Computed values

[HSE06] ordered Al0.5Ga0.5N in P3m1, uniaxial strain ε = -2.4% along [11-20]: electron effective mass = 0.27 m_e
[r2SCAN+rVV10] Br6SmSrTl in P-31c: electron effective mass = 1.50 m_e
[PBEsol] KMg3CdP3 in Pmm2: electron effective mass = 0.40 m_e
[LDA (VWN)] magnesium tin nitride in R-3m: electron effective mass = 0.18 m_e
[r2SCAN+rVV10] Br6Cs2CuSc in Fm-3m: electron effective mass = 4.80 m_e
[r2SCAN] BrCrO4Tl in C2/m: electron effective mass = 1.70 m_e
[r2SCAN+rVV10] H6MnPt in R-3: electron effective mass = 0.80 m_e
[PBEsol] MgPb3S4 in R-3m (remark: doubtful: the gap is so narrow that the bands may be inverted): electron effective mass = 0.26 m_e
[BEEF-vdW] Ba2LaO6Ta in R-3, uniaxial strain ε = +0.75% along [1-100] (remark: doubtful): electron effective mass = 0.87 m_e
[vdW-DF-C09] C5H5NO3S in P21/c, under 4 GPa: electron effective mass = 1.76 m_e
[PBEsol] ordered Hf0.5Zr0.5Se2 in Pc (remark: doubtful): electron effective mass = 1.72 m_e
[r2SCAN+U+rVV10] K2MnSnBr6 in R-3: electron effective mass = 0.86 m_e
[HSE06] Ge3Si7 in I-4m2: electron effective mass = 0.27 m_e
[r2SCAN] Li3Nd2HoS6 in C2/m: electron effective mass = 0.49 m_e
[PBEsol] Cd4S4TeZn in I-4: electron effective mass = 0.10 m_e
[rVV10] C3H6Cl6Si3 in P-1, under 0.5 GPa (remark: doubtful): electron effective mass = 3.37 m_e